Calculated properties

When Pm2Si2O7 (space group P2_1/c) is calculated with DFT-r2SCAN, the unit cell volume is 600.6 Å³ and the number of atoms in the cell is 44. We ran Stillinger-Weber (force field) on Hg2STe (space group P3m1) and found that its unit cell volume is 348.2 Å³ and its number of formula units Z is 3. When Sb2S3 (space group C2/m) is calculated with PBE+D3(BJ), the unit cell volume is 476.4 Å³ and the number of atoms in the cell is 20. When CuAuCdSiTe4 (space group I-4) is calculated with PET-OMAD-S (machine-learned potential), the unit cell volume (16 atoms) is 461.2 Å³. When HgTe (space group P42/mnm) is calculated with Stillinger-Weber (force field), the unit cell volume (Z = 4) is 290.7 Å³ and the volume per atom is 36.34 Å³. We ran LAK on YAl3O6 (space group R-3) and found that its unit cell volume (hexagonal axes) is 318.3 Å³, its number of formula units Z is 3 and its volume per atom is 10.61 Å³. We ran DFT-r2SCAN on YInCu2Te4 (space group P2/m) and found that its unit cell volume (Z = 1) is 225.5 Å³. When Ca2Bi2O2Se3 (space group C2/m) is calculated with DFT-r2SCAN, the unit cell volume is 415.3 Å³, the number of formula units Z is 2 and the volume per atom is 23.07 Å³. We ran DFT-r2SCAN on spinel MgV2O4 (space group Fd-3m) (remark: not the ground state) and found that its unit cell volume is 592.2 Å³ and its number of atoms in the cell is 56. We ran DFT-PBEsol on Zn2MgCdS3Se (space group Pm) and found that its unit cell volume (8 atoms) is 177.1 Å³. We ran DFT-r2SCAN on RbTe3O6F (space group R-3) and found that its unit cell volume (hexagonal axes, Z = 6) is 1149 Å³. When SnGe3S2Se2 (space group Pm) is calculated with rev-vdW-DF2, the unit cell volume is 185.3 Å³ and the number of formula units Z is 1. We ran PW91 on L12 NbRh3 and found that its unit cell volume is 59.27 Å³ and its number of formula units Z is 1. We ran r2SCAN+U on Li7W5O16 (space group P1) and found that its unit cell volume is 299.3 Å³ and its number of atoms in the cell is 28. We ran DFT-HSE06 on TaZnGaSi (space group I-4m2) and found that its unit cell volume is 120.0 Å³ and its number of atoms in the cell is 8. When HfZr2Fe6Al3 (space group Immm) is calculated with DFT-r2SCAN (remark: doubtful: the cells may be in different spin or electronic states, so their differences needn't come from the stated change), the unit cell volume (24 atoms) is 356.1 Å³.